Simulation summary

[MS2] PtTi3 [Pm-3m, no. 221] (remark: doubtful: it includes the strain energy of another functional's geometry): E_form = -0.49 eV per atom
[r2SCAN] ZnRh4Nb5 [P4/mmm, no. 123]: intensity reflection coefficient at 450 nm = 59 %, intensity reflection coefficient at 550 nm = 62 %, intensity reflection coefficient at 633 nm = 60 %, intensity reflection coefficient at 650 nm = 60 %